First-principles data

At the DFT (r2SCAN) level, magnesium silver antimonide (Cmcm) shows a net moment of 0.00 μB/formula unit.

At the r2SCAN+rVV10 level, SrSc₂O₂ (I4/mmm) shows a net moment of 0.00 μB/formula unit.

At the DFT (r2SCAN) level, CuRhF₆ (P-3) (remark: doubtful: the run may have ended in a false, metastable or unconverged electronic or spin state; another spin order may be lower) shows a net moment of 1.33 μB/formula unit.

According to DFT (r2SCAN), TiCoPtGa (F-43m) has a net moment of 2.0 μB/formula unit.

At the DFT (r2SCAN) level, TiWB (Cmcm) shows a net moment of 0.00 μB/formula unit.

At the MS-PBEl level, CaTiMnP₂ (I-4m2) (remark: another spin order may be lower) shows a net moment of 2.34 μB/formula unit.

At the DFT (r2SCAN) level, TiWN2 (P4/mmm) shows a net moment of 0.00 μB/formula unit.

According to DFT (r2SCAN), LiZr3Zn2N (Fd-3m) has a net moment of 1.7 μB/formula unit.

At the DFT (r2SCAN) level, LiAcZrO4 (P4/nmm) shows a net moment of 0.00 μB/formula unit.

According to DFT (r2SCAN), MnFe₈ (R-3) (remark: the magnetic order is undecided) has a net moment of 24.86 μB/formula unit.

At the r2SCANh level, Ba₂La₂MgTi₃O₁₂ (R-3m) shows a net moment of 0.00 μB/formula unit.

At the DFT (PBE) level, GdYSb2 (R-3m) (remark: another spin order may be lower) shows a net moment of 6.96 μB/formula unit.

According to r2SCANh, W₈Sb₁₆O₄₇S (P1) has a net moment of 0.00 μB/formula unit.

At the DFT (r2SCAN) level, Na₁₀Be₄Si₄O₁₇ (P-43m) shows a net moment of 0.00 μB/formula unit.

At the DFT (r2SCAN) level, zinc tin nitride (Pmc2₁) shows a net moment of 0.00 μB/formula unit.

At the r2SCAN+rVV10 level, Cs2SnGe3O9 (P63/m) shows a net moment of 0.00 μB/formula unit.

At the DFT (r2SCAN) level, RhPd₃Pt₂ (P4/mmm) shows a net moment of 2.80 μB/formula unit.

At the r2SCAN+rVV10 level, CsAuSe₂ (P4/mbm) shows a net moment of 0.00 μB/formula unit.

At the DFT (PBEsol) level, CsCl-type iron monoaluminide (remark: other calculations of this phase find no net moment) shows a net moment of 0.66 μB/formula unit.

At the DFT (r2SCAN) level, Na3Pa2ZrSe6 (C2/m) shows a net moment of 0.00 μB/formula unit.

According to DFT (r2SCAN), Ir₄Cu₂Ga₉ (P-4c2) has a net moment of 0.00 μB/formula unit.

At the DFT (r2SCAN) level, NaCuSe2 (P21/c) shows a net moment of 0.00 μB/formula unit.

According to DFT (PBEsol), Ba₃Er₄O₉ (R3) (remark: 4f moments left out) has a net moment of 0.00 μB/formula unit.

According to DFT (r2SCAN), Fe₃Co₃Ni (I4mm) (remark: another spin order may be lower) has a net moment of 14.4 μB/formula unit.